Computed values

According to r2SCAN+rVV10 with HSE06 band edges, Se on the I site in Tb7RhI12 (R-3, rhombohedral) (18f site at (0.05, 0.18, 0.84), most favorable growth conditions for the defect) has a formation energy (charge -1, Fermi level at VBM) of 1.05 eV.
At the r2SCAN with HSE06 band edges level, a Sn antisite on the Ag site in AgSnO(AsO4) (C2/c, monoclinic) (in equilibrium with the competing phases the host would decompose into) (remark: further charges may be stable) shows a formation energy (charge +1, Fermi level at VBM) of 0.74 eV and a formation energy (charge 0, Fermi level at VBM) of 2.99 eV.
According to r2SCAN+rVV10 with HSE06 band edges, Mg on the Y site in Y2Te3 (R-3m, rhombohedral) (at the allowed chemical potentials that minimize its formation energy) has a formation energy (charge +1, Fermi level at VBM) of 1.94 eV, a formation energy (charge 0, Fermi level at VBM) of 1.40 eV and a formation energy (charge -1, Fermi level at VBM) of 1.45 eV.
At the r2SCAN+rVV10 with HSE06 band edges level, Mg vacancy in MgCd3S4 (P-43m) (in the growth that favours it most) (remark: further charges may be stable) shows a formation energy (charge +4, Fermi level at VBM) of 0.87 eV, a formation energy (charge +3, Fermi level at VBM) of 0.96 eV, a formation energy (charge +2, Fermi level at VBM) of 0.99 eV, a formation energy (charge 0, Fermi level at VBM) of 2.72 eV, a formation energy (charge -1, Fermi level at VBM) of 3.52 eV and a formation energy (charge -2, Fermi level at VBM) of 5.01 eV.
At the r2SCAN+rVV10 with HSE06 band edges level, a Si-site vacancy in BiSiTe3 (P-31m, trigonal) (at the allowed chemical potentials that minimize its formation energy) (remark: further charges may be stable) shows a formation energy (charge +2, Fermi level at VBM) of 1.07 eV, a formation energy (charge +1, Fermi level at VBM) of 1.27 eV, a formation energy (charge 0, Fermi level at VBM) of 1.41 eV, a formation energy (charge -2, Fermi level at VBM) of 1.84 eV, a formation energy (charge -3, Fermi level at VBM) of 2.86 eV and a formation energy (charge -4, Fermi level at VBM) of 4.02 eV.
According to r2SCAN+rVV10 with HSE06 band edges, a Sn-site vacancy in chalcopyrite CdSnP2 (at the allowed chemical potentials that minimize its formation energy) has a formation energy (charge +2, Fermi level at VBM) of 1.45 eV, a formation energy (charge +1, Fermi level at VBM) of 1.53 eV, a formation energy (charge 0, Fermi level at VBM) of 1.83 eV, a formation energy (charge -1, Fermi level at VBM) of 3.33 eV and a formation energy (charge -2, Fermi level at VBM) of 4.76 eV.
At the r2SCAN with HSE06 band edges level, interstitial Sr in SrCa4O5 (C2/m) (in the growth that favours it most) (remark: further charges may be stable) shows a formation energy (charge +1, Fermi level at VBM) of 3.92 eV.
According to r2SCAN with HSE06 band edges, interstitial Bi in BaBi2O6 (P-31m) (in equilibrium with the phases into which the crystal would decompose) (remark: further charges may be stable) has a formation energy (charge +3, Fermi level at VBM) of -4.30 eV and a formation energy (charge +2, Fermi level at VBM) of -2.10 eV.
At the r2SCAN with HSE06 band edges level, P vacancy in wurtzite BP (P63mc) (in the growth that favours it most) shows a formation energy (charge +1, Fermi level at VBM) of 4.25 eV, a formation energy (charge 0, Fermi level at VBM) of 4.87 eV, a formation energy (charge -1, Fermi level at VBM) of 5.19 eV, a formation energy (charge -2, Fermi level at VBM) of 6.31 eV and a formation energy (charge -3, Fermi level at VBM) of 8.25 eV.
At the r2SCAN with HSE06 band edges level, N on O's site in BaSr2O3 (Immm) (site 4j at 0.5 0 0.18, in the growth that favours it most) shows a formation energy (charge +1, Fermi level at VBM) of 0.35 eV, a formation energy (charge 0, Fermi level at VBM) of 1.25 eV and a formation energy (charge -1, Fermi level at VBM) of 3.49 eV.
According to r2SCAN with HSE06 band edges, interstitial H in Sr4Nb2O9 (P63/m) (in the growth that favours it most) has a formation energy (charge +1, Fermi level at VBM) of -2.22 eV, a formation energy (charge 0, Fermi level at VBM) of 1.83 eV and a formation energy (charge -1, Fermi level at VBM) of 5.11 eV.
According to r2SCAN with HSE06 band edges, the S self-interstitial in 8H-ZnS (at the allowed chemical potentials that minimize its formation energy) (remark: further charges may be stable) has a formation energy (charge +1, Fermi level at VBM) of 1.57 eV, a formation energy (charge 0, Fermi level at VBM) of 2.25 eV, a formation energy (charge -1, Fermi level at VBM) of 5.81 eV and a formation energy (charge -2, Fermi level at VBM) of 8.41 eV.